With HSE06, we obtain for CuHg2GaS4 in I-42m an elastic modulus of 65.9 GPa, a shear modulus G of 25 GPa and a bulk modulus B of 67 GPa.